DFT results

When Rb2ZrF4Cl2 (space group C2/m) is calculated with r2SCAN+D3(BJ) (remark: doubtful: it includes the strain energy of another functional's geometry), the ΔH$_{f}$ is -3.24 eV per atom.

When SrCu$_{2}$O$_{4}$ (space group I4$_{1}$/a) (at a temperature of 300 K) is calculated with DFT (r2SCAN), the force from third-order IFCs as % of that from second-order IFCs at classical thermal displacements is 16, the Γ$_{4ph}$ as a percentage of Γ$_{total}$ for heat-carrying phonons is 4 and the percentage contribution of tunneling to thermal conductivity is 2.

We ran r2SCAN+U+rVV10 on MnPO$_{3}$F·2H$_{2}$O (space group P$\bar{1}$) and found that its hole DOS mass m$_{dh}$ is 10 m_e, its 300 K effective density of valence-band states N$_{V}$ is 8.3e+20 per cm³ and its valence-band separation E$_{v1}$ − E$_{v2}$ within the VBM spin channel is 0.00 eV.

When BaPdZn2Ga (space group P4/mmm) is calculated with DFT (r2SCAN), the electric field gradient V$_{zz}$ at Ba is 0.14 ×10²¹ V/m², the EFG asymmetry parameter η at the Ba site is 0.00, the Ba quadrupolar coupling constant C$_{Q}$ (absolute value) is 0.804 MHz, the highest nuclear quadrupole resonance frequency of barium is 0.402 MHz, the electric field gradient V$_{zz}$ at Pd is 0.91 ×10²¹ V/m² and the EFG asymmetry parameter η at the Pd site is 0.00.

When SrZnF$_{4}$ (space group P2$_{1}$/c) is calculated with DFT (r2SCAN), the Zn 3d orbital occupancy per atom is 10, the VBM-referenced center of mass of the occupied Zn 3d partial DOS is -2.95 eV, the F 2p orbital occupancy per atom is 5.8 and the VBM-referenced center of mass of the occupied F 2p partial DOS is -2.28 eV.

We ran PET-MAD-S 1.6 (machine-learned potential) on CSi$_{2}$Ge$_{2}$ (space group Cm) and found that its atomic volume is 16.7 Å^3/atom.

When ZrAuGaSn (space group Pmmm) is calculated with DFT (r2SCAN), the maximum ρλ over the transport axes is 17.5 ×10⁻¹⁶ Ω m².

When Sc6SbAs2S3 (space group C2/m) is calculated with DFT (r2SCAN), the Sc-3d N(E$_{F}$) per eV per Sc atom is 0.64, the Sb-5s N(E$_{F}$) per eV per Sb atom is 0.004, the Sb-5p N(E$_{F}$) per eV per Sb atom is 0.13, the As-4s N(E$_{F}$) per eV per As atom is 0.003, the As-4p N(E$_{F}$) per eV per As atom is 0.066 and the S-3p N(E$_{F}$) per eV per S atom is 0.051.

When Al3Sn(BO3)4 (space group R32) is calculated with DFT (r2SCAN), the shear modulus of elasticity is 103 GPa, the Young's modulus E is 263 GPa, the Poisson's ratio (μ) is 0.28, the D$_{calc}$ is 4.02 g/cc, the K is 190 GPa and the Ranganathan–Ostoja-Starzewski anisotropy index is 0.62.

We ran DFT (r2SCAN) on Cs$_{2}$NbF$_{6}$ (space group P$\bar{3}$m1) and found that its vibrational contribution to the free energy at 50 K is 36 meV/atom, its vibrational contribution to the free energy at 100 K is 31 meV/atom, its vibrational contribution to the free energy at 200 K is 9 meV/atom, its vibrational contribution to the free energy at 298 K is -23 meV/atom, its vibrational contribution to the free energy at 600 K is -162 meV/atom and its vibrational contribution to the free energy at 1000 K is -404 meV/atom.

We ran DFT (r2SCAN) on La$_{4}$ScZn (space group P4/mmm) and found that its maximum ρλ over the transport axes is 39.8 ×10⁻¹⁶ Ω m² and its spin polarization of the current is -19 %.

When a random alloy of B$_{0.625}$Ga$_{0.375}$N (space group P6$_{3}$/mmc) is calculated with hybrid DFT (HSE06) (remark: The cell didn't keep the structure that is given, since its atoms moved up to 1.1 Å from their sites, so its values are those of a distorted form), the theoretical band gap is 4.16 eV.

We ran r2SCAN with HSE06 band edges on a selenium vacancy (V$_\text{Se}$) in Ag$_{2}$BiSbSe$_{4}$ (space group Imma) (8h site at (0, 0.0, 0.25), under the most favorable growth conditions for the defect) (remark: further charges may be stable) and found that its formation energy (charge +2, Fermi level at VBM) is 0.65 eV, its formation energy (charge +1, Fermi level at VBM) is 1.10 eV and its formation energy (charge 0, Fermi level at VBM) is 0.92 eV.

We ran r2SCAN+U on K$_{2}$NaNpO$_{4}$ (space group P2/m) and found that its net spin moment is 0.25 Bohr magnetons per atom.

When Ni3Zn2Ga (space group P4/mmm) is calculated with DFT (r2SCAN), the electronic DOS at the Fermi energy is 0.44 per eV per atom.

When K$_{2}$SnGeCl$_{6}$ (space group R3) is calculated with r2SCAN+rVV10, the convex hull distance ΔE$_{hull}$ is 56 meV/atom, the cohesive energy E$_{c}$ is 3.28 eV per atom, the D$_{calc}$ is 2.56 g/cc and the ΔE$_{f}$ with SOC is -1.556 eV per atom.

We ran DFT (r2SCAN) on MgYCu$_{2}$Si$_{2}$ (space group P$\bar{3}$m1) and found that its bulk resistivity at room temperature is 22.6 micro-ohm cm.

When FeB-type TiSi (space group Pnma) is calculated with DFT (r2SCAN), the −ΔE$_{rxn}$ for H$_{2}$ uptake is 0.09 eV per molecule and the first-step gravimetric H$_{2}$ capacity is 1.33 %.

We ran DFT (r2SCAN) on AuZn$_{7}$ (space group Fm$\bar{3}$m) and found that its plasma frequency is 8.84 eV, its v$_{F}$,rms is 11.8 ×10⁵ m/s and its ρ·λ is 8.07 ×10⁻¹⁶ Ω m².

When CaGa$_{3}$Al$_{4}$ (space group P4/mmm) is calculated with DFT (r2SCAN), the absorption cross section per unit volume of a small sphere in water from 400 to 700 nm is 7.6 μm²/μm³ and the absorption cross section per unit volume of a small sphere in water from 700 to 1350 nm is 2.7 μm²/μm³.

When Ta$_{2}$Ge (space group I4/mmm) is calculated with DFT (r2SCAN), the ΔH$_{f}$ is -0.18 eV per atom.

When Ba2ScAsO6 (space group Fm-3m) is calculated with DFT (r2SCAN), the electric field gradient V$_{zz}$ at Ba is 0.00 ×10²¹ V/m², the electric field gradient V$_{zz}$ at Sc is 0.00 ×10²¹ V/m², the electric field gradient V$_{zz}$ at As is 0.00 ×10²¹ V/m², the electric field gradient V$_{zz}$ at O is 11.2 ×10²¹ V/m², the EFG asymmetry parameter η at the O site is 0.00 and the O quadrupolar coupling constant C$_{Q}$ (absolute value) is 6.91 MHz.

When MgVSiO$_{4}$ (space group Imma) is calculated with r2SCAN+U, the ΔH$_{f}$ is -2.86 eV per atom.

We ran DFT (r2SCAN) on Ca$_{2}$CoNi$_{3}$Ge$_{4}$ (space group P$\bar{4}$m2) and found that its electronic DOS at the Fermi energy is 0.44 per eV per atom.

We ran r2SCAN+rVV10 on CsLuCoSe$_{3}$ (space group Cmcm) and found that its atomic volume is 28.3 Å^3/atom.

When TaNi$_{14}$Sn (space group P4/mmm) is calculated with DFT (r2SCAN), the electronic DOS at the Fermi energy is 1.07 per eV per atom.

We ran DFT (r2SCAN) on CsRbAuF$_{6}$ (space group Cm) and found that its wavenumber of the lowest-lying optical phonon at the Brillouin zone centre (negative if imaginary) is 59.90 cm^-1.

We ran r2SCAN+rVV10 and r2SCAN on BiCdSe2I (space group C2/m) and found that its average energy of the polar longitudinal-optic modes is 16 meV.

We ran DFT (r2SCAN) on a (010) film of CN (thickness: approx. 11 Å) and found that its workfunction is 4.22 eV.

When Ta$_{6}$O$_{13}$ (space group C2/m) is calculated with DFT (r2SCAN), the Ta-5d N(E$_{F}$) per eV per Ta atom is 0.83 and the O-2p N(E$_{F}$) per eV per O atom is 0.059.

When Zr$_{5}$N$_{6}$ (space group C2/m) is calculated with DFT (LDA), the atomic volume is 12.4 Å^3/atom.

When Bi$_{3}$FeO$_{7}$ (space group P2$_{1}$) is calculated with r2SCAN+U shifted to the HSE06 gap, the static refractive index n(0) is 2.56, the optical dielectric constant is 6.58, the refractive index n (λ = 589 nm) is 2.73, the Δn(λ → ∞) is 0.120, the refractive-index anisotropy at 589 nm is 0.225 and the photon energy hν at the 1 per micron onset of direct absorption is 1.69 eV.